Q: What does r²SCAN+SOC give for electrons in MgZr2O5 in Cmcm?
A: The highest power factor over relaxation time (300 K) is 7.5 ×10¹⁰ W/(m K² s), the highest power factor over relaxation time (600 K) is 18 ×10¹⁰ W/(m K² s) and the highest power factor over relaxation time (900 K) is 25 ×10¹⁰ W/(m K² s).

Task: estimate the HSE06+SOC result for electron carriers in Y$_3$SbO$_3$ in C2/m.
Answer: highest power factor over relaxation time (300 K) 12 ×10¹⁰ W/(m K² s), highest power factor over relaxation time (600 K) 18 ×10¹⁰ W/(m K² s) and highest power factor over relaxation time (900 K) 23 ×10¹⁰ W/(m K² s)

Task: estimate the HSE06+SOC result for electron carriers in Hg$_3$SiS$_2$F$_6$ in P-3m1.
Answer: highest power factor over relaxation time (300 K) 3.6 ×10¹⁰ W/(m K² s), highest power factor over relaxation time (600 K) 9.6 ×10¹⁰ W/(m K² s) and highest power factor over relaxation time (900 K) 16 ×10¹⁰ W/(m K² s)

Q: What does r²SCAN+SOC give for electrons in Sr2Cu2S3 in C2/m (remark: The undoped crystal's own electrons and holes change the coefficient by 10 μV/K or more up to 10¹⁸ per cm³ at 900 K, and the second set's often at heavier doping and lower temperature too. Those values hang on the gap, and on giving electrons and holes the same relaxation time. r2SCAN usually makes a gap too narrow. HSE06 gives these bands a gap of 1.84 eV)?
A: The highest power factor over relaxation time (300 K) is 7.0 ×10¹⁰ W/(m K² s), the highest power factor over relaxation time (600 K) is 19 ×10¹⁰ W/(m K² s) and the highest power factor over relaxation time (900 K) is 30 ×10¹⁰ W/(m K² s).

Q: What does HSE06+SOC give for electron carriers in K$_3$BP$_2$ in C2/c?
A: The highest power factor over relaxation time (300 K) is 13 ×10¹⁰ W/(m K² s) and the highest power factor over relaxation time (600 K) is 32 ×10¹⁰ W/(m K² s).

Task: estimate the r²SCAN+SOC result for valence-band holes in TaTc in Pm-3m (remark: The undoped crystal's own electrons and holes change the coefficient by 10 μV/K or more up to 10²¹ per cm³ at 300 K, up to 10²¹ at 600 K and up to 10²¹ at 900 K, and the second set's often at heavier doping and lower temperature too. Those values hang on the overlap, and on giving electrons and holes the same relaxation time. HSE06 gives these bands no gap).
Answer: highest power factor over relaxation time (300 K) 0.65 ×10¹⁰ W/(m K² s), highest power factor over relaxation time (600 K) 2.4 ×10¹⁰ W/(m K² s) and highest power factor over relaxation time (900 K) 5.3 ×10¹⁰ W/(m K² s)

Q: What does r²SCAN+SOC give for electron carriers in zinc tantalate in Imm2?
A: The highest power factor over relaxation time (300 K) is 21 ×10¹⁰ W/(m K² s), the highest power factor over relaxation time (600 K) is 43 ×10¹⁰ W/(m K² s) and the highest power factor over relaxation time (900 K) is 62 ×10¹⁰ W/(m K² s).

Task: estimate the HSE06+SOC result for valence-band holes in ZnWN$_2$ in P6$_3$/mmc.
Answer: highest power factor over relaxation time (300 K) 3.1 ×10¹⁰ W/(m K² s) and highest power factor over relaxation time (900 K) 18 ×10¹⁰ W/(m K² s)

Q: What does HSE06+SOC give for valence-band holes in calcium metaplumbate in Pnma?
A: The highest power factor over relaxation time (300 K) is 25 ×10¹⁰ W/(m K² s), the highest power factor over relaxation time (600 K) is 52 ×10¹⁰ W/(m K² s) and the highest power factor over relaxation time (900 K) is 65 ×10¹⁰ W/(m K² s).

Q: What does r²SCAN+SOC give for electron carriers in wurtz-stannite AgCd$_2$GaS$_4$?
A: The highest power factor over relaxation time (300 K) is 1.7 ×10¹⁰ W/(m K² s), the highest power factor over relaxation time (600 K) is 4.5 ×10¹⁰ W/(m K² s) and the highest power factor over relaxation time (900 K) is 8.1 ×10¹⁰ W/(m K² s).

Task: estimate the HSE06+SOC result for electron carriers in Cu$_2$InBS$_4$ in I-4.
Answer: highest power factor over relaxation time (with a coefficient of at least 100 microvolt per K, 300 K) 2.0 ×10¹⁰ W/(m K² s), highest power factor over relaxation time (with a coefficient of at least 100 microvolt per K, 600 K) 5.3 ×10¹⁰ W/(m K² s) and highest power factor over relaxation time (with a coefficient of at least 100 microvolt per K, 900 K) 14 ×10¹⁰ W/(m K² s)

Task: estimate the HSE06+SOC result for holes in AlSiSe3 in P-31m.
Answer: highest power factor over relaxation time (300 K) 24 ×10¹⁰ W/(m K² s), highest power factor over relaxation time (600 K) 39 ×10¹⁰ W/(m K² s) and highest power factor over relaxation time (900 K) 48 ×10¹⁰ W/(m K² s)

Task: estimate the r²SCAN+SOC result for valence-band holes in Zn$_3$InAlSe$_6$ in R3.
Answer: highest power factor over relaxation time (300 K) 5.3 ×10¹⁰ W/(m K² s), highest power factor over relaxation time (600 K) 17 ×10¹⁰ W/(m K² s) and highest power factor over relaxation time (900 K) 30 ×10¹⁰ W/(m K² s)

Task: estimate the r²SCAN+SOC result for electrons in SrS in Pm-3m.
Answer: highest power factor over relaxation time (with a coefficient of at least 100 microvolt per K, 300 K) 7.4 ×10¹⁰ W/(m K² s) and highest power factor over relaxation time (with a coefficient of at least 100 microvolt per K, 600 K) 34 ×10¹⁰ W/(m K² s)

Q: What does r²SCAN+SOC give for electron carriers in Tl$_2$SnO$_3$ in Pnma?
A: The highest power factor over relaxation time (300 K) is 20 ×10¹⁰ W/(m K² s), the highest power factor over relaxation time (600 K) is 44 ×10¹⁰ W/(m K² s) and the highest power factor over relaxation time (900 K) is 69 ×10¹⁰ W/(m K² s).

Q: What does HSE06+SOC give for electron carriers in Y$_2$HfO$_5$ in Cmcm?
A: The highest power factor over relaxation time (300 K) is 2.9 ×10¹⁰ W/(m K² s), the highest power factor over relaxation time (600 K) is 8.2 ×10¹⁰ W/(m K² s) and the highest power factor over relaxation time (900 K) is 15 ×10¹⁰ W/(m K² s).

Q: What does HSE06+SOC give for electrons in BaLaAgS3 in Cmcm?
A: The highest power factor over relaxation time (300 K) is 3.9 ×10¹⁰ W/(m K² s), the highest power factor over relaxation time (600 K) is 11 ×10¹⁰ W/(m K² s) and the highest power factor over relaxation time (900 K) is 20 ×10¹⁰ W/(m K² s).

Task: estimate the HSE06+SOC result for electron carriers in antifluorite dimagnesium stannide.
Answer: highest power factor over relaxation time (with a coefficient of at least 100 microvolt per K, 300 K) 8.2 ×10¹⁰ W/(m K² s) and highest power factor over relaxation time (with a coefficient of at least 100 microvolt per K, 600 K) 47 ×10¹⁰ W/(m K² s)

Q: What does r²SCAN+SOC give for holes in LiHoO2 in P21/c?
A: The highest power factor over relaxation time (300 K) is 48 ×10¹⁰ W/(m K² s), the highest power factor over relaxation time (600 K) is 61 ×10¹⁰ W/(m K² s) and the highest power factor over relaxation time (900 K) is 61 ×10¹⁰ W/(m K² s).

Task: estimate the HSE06+SOC result for electrons in CuSnSbSe3 in P21/m.
Answer: highest power factor over relaxation time (300 K) 23 ×10¹⁰ W/(m K² s), highest power factor over relaxation time (600 K) 55 ×10¹⁰ W/(m K² s) and highest power factor over relaxation time (900 K) 83 ×10¹⁰ W/(m K² s)

Q: What does HSE06+SOC give for electron carriers in Ba$_2$CuO$_2$Br in R-3m?
A: The highest power factor over relaxation time (300 K) is 13 ×10¹⁰ W/(m K² s), the highest power factor over relaxation time (600 K) is 31 ×10¹⁰ W/(m K² s) and the highest power factor over relaxation time (900 K) is 43 ×10¹⁰ W/(m K² s).

Q: What does HSE06+SOC give for electrons in SrMgF4 in Cmc21?
A: The highest power factor over relaxation time (300 K) is 3.1 ×10¹⁰ W/(m K² s), the highest power factor over relaxation time (600 K) is 8.7 ×10¹⁰ W/(m K² s) and the highest power factor over relaxation time (900 K) is 16 ×10¹⁰ W/(m K² s).

Q: What does r²SCAN+SOC give for electrons in K2PtBr4 in P4/mmm?
A: The highest power factor over relaxation time (300 K) is 6.8 ×10¹⁰ W/(m K² s), the highest power factor over relaxation time (600 K) is 19 ×10¹⁰ W/(m K² s) and the highest power factor over relaxation time (900 K) is 30 ×10¹⁰ W/(m K² s).

Task: estimate the r²SCAN+SOC result for valence-band holes in Ag$_3$CuIn$_4$Te$_8$ in P-4 (remark: The undoped crystal's own electrons and holes change the coefficient by 10 μV/K or more up to 10¹⁸ per cm³ at 600 K and up to 10¹⁹ at 900 K, and the second set's often at heavier doping and lower temperature too. Those values, of which some even have their sign reversed, hang on the gap, and on giving electrons and holes the same relaxation time. r2SCAN usually makes a gap too narrow. HSE06 gives these bands a gap of 0.77 eV).
Answer: highest power factor over relaxation time (300 K) 5.2 ×10¹⁰ W/(m K² s), highest power factor over relaxation time (600 K) 14 ×10¹⁰ W/(m K² s) and highest power factor over relaxation time (900 K) 23 ×10¹⁰ W/(m K² s)

Q: What does HSE06+SOC give for valence-band holes in CaAgSb in Pnma?
A: The highest power factor over relaxation time (with a coefficient of at least 100 microvolt per K, 600 K) is 5.1 ×10¹⁰ W/(m K² s) and the highest power factor over relaxation time (with a coefficient of at least 100 microvolt per K, 900 K) is 12 ×10¹⁰ W/(m K² s).

Task: estimate the HSE06 hybrid DFT result for valence-band holes in KTmS$_2$ in R-3m.
Answer: highest power factor over relaxation time (300 K) 12 ×10¹⁰ W/(m K² s), highest power factor over relaxation time (600 K) 26 ×10¹⁰ W/(m K² s) and highest power factor over relaxation time (900 K) 43 ×10¹⁰ W/(m K² s)

Q: What does r²SCAN+SOC give for electron carriers in ullmannite-type BiIrSe (remark: The undoped crystal's own electrons and holes change the coefficient by 10 μV/K or more up to 10¹⁸ per cm³ at 600 K and up to 10¹⁹ at 900 K, and the second set's often at heavier doping and lower temperature too. Those values hang on the gap, and on giving electrons and holes the same relaxation time. r2SCAN usually makes a gap too narrow. HSE06 gives these bands a gap of 1.00 eV)?
A: The highest power factor over relaxation time (with a coefficient of at least 100 microvolt per K, 300 K) is 13 ×10¹⁰ W/(m K² s).

Task: estimate the HSE06+SOC result for electron carriers in orthorhombic perchlorate of potash.
Answer: highest power factor over relaxation time (300 K) 3.1 ×10¹⁰ W/(m K² s), highest power factor over relaxation time (600 K) 8.6 ×10¹⁰ W/(m K² s) and highest power factor over relaxation time (900 K) 15 ×10¹⁰ W/(m K² s)

Task: estimate the r²SCAN+SOC result for electron carriers in SrPdTeO$_6$ in P312.
Answer: highest power factor over relaxation time (300 K) 14 ×10¹⁰ W/(m K² s), highest power factor over relaxation time (600 K) 25 ×10¹⁰ W/(m K² s) and highest power factor over relaxation time (900 K) 27 ×10¹⁰ W/(m K² s)

Q: What does r²SCAN+SOC give for n-type carriers in ordered HgTe0.25Se0.25S0.5 in I-42m (remark: The undoped crystal's own electrons and holes change the coefficient by 10 μV/K or more up to 10¹⁸ per cm³ at 300 K, up to 10¹⁹ at 600 K and up to 10¹⁹ at 900 K, and the second set's often at heavier doping and lower temperature too. Those values hang on the gap, and on giving electrons and holes the same relaxation time. r2SCAN usually makes a gap too narrow)?
A: The highest power factor over relaxation time (300 K) is 1.1 ×10¹⁰ W/(m K² s), the highest power factor over relaxation time (600 K) is 2.8 ×10¹⁰ W/(m K² s) and the highest power factor over relaxation time (900 K) is 5.4 ×10¹⁰ W/(m K² s).

Task: estimate the r²SCAN+SOC result for electrons in Cd(N2H5)2(SO4)2 in P-1.
Answer: highest power factor over relaxation time (300 K) 4.1 ×10¹⁰ W/(m K² s), highest power factor over relaxation time (600 K) 11 ×10¹⁰ W/(m K² s) and highest power factor over relaxation time (900 K) 19 ×10¹⁰ W/(m K² s)

Q: What does r²SCAN+SOC give for electrons in KMgBi in P4/nmm (remark: The undoped crystal's own electrons and holes change the coefficient by 10 μV/K or more up to 10¹⁸ per cm³ at 900 K, and the second set's often at heavier doping and lower temperature too. Those values hang on the gap, and on giving electrons and holes the same relaxation time. r2SCAN usually makes a gap too narrow. HSE06 gives these bands a gap of 0.46 eV)?
A: The highest power factor over relaxation time (300 K) is 1.1 ×10¹⁰ W/(m K² s) and the highest power factor over relaxation time (900 K) is 11 ×10¹⁰ W/(m K² s).